MnAlO2 (space group R-3m) by r²SCAN => unit cell volume (hexagonal axes, 12 atoms) 122.8 Å³
body-centered tetragonal zinc monoxide by PW91 => unit cell volume 101.4 Å³, number of atoms in the cell 8
fcc calcium metal (space group Fm-3m) by PBE+D3(BJ) => unit cell volume 165.5 Å³, number of atoms in the cell 4, volume per atom 41.38 Å³
Ta3VW4 (space group P4/mmm) by r²SCAN => volume of the unit cell 129.8 Å³, number of atoms in the cell 8
K4Nb2OS10 (space group Pca2_1) by r2SCAN+rVV10 => unit cell volume (68 atoms) 1667 Å³
RbLiCe2S4 (space group Cmcm) by r2SCAN+rVV10 => unit cell volume (32 atoms) 838.7 Å³, volume per atom 26.21 Å³
Zn2BrF3 (space group P21) by r²SCAN => unit cell volume (12 atoms) 208.8 Å³
Ba2HfS4 (space group I4/mmm) by r2SCAN+D3 => unit cell volume (14 atoms) 381.2 Å³
Fe2PtNi (space group Pmmm) by EAM (force field) => unit cell volume 47.31 Å³, number of formula units Z 1, volume per atom 11.83 Å³
TiMo2N3 (space group P-6m2) by PBE => volume of the unit cell 119.6 Å³, number of formula units Z 2
ordered CaS0.5Se0.5 (space group R-3m) by PET-MAD-S 1.6 (machine-learned potential) => unit cell volume (hexagonal axes, 24 atoms) 592.5 Å³
TaMo2C2 (space group Cmc21) by r²SCAN => unit cell volume 717.0 Å³, number of formula units Z 12
TaPt2Pd (space group Pmmn) by r²SCAN => volume of the unit cell 123.4 Å³, number of formula units Z 2, volume per atom 15.43 Å³
In2CuGa3O6 (space group C2/m) by HSE12s => cell volume (24 atoms) 288.7 Å³, volume per atom 12.03 Å³
Mg2Cu3Ga (space group P63/mmc) by r²SCAN => cell volume V (12 atoms) 174.1 Å³
Ba2SnSbO6 (space group Fm-3m) by r2SCAN+rVV10 => unit cell volume 582.4 Å³, number of formula units Z 4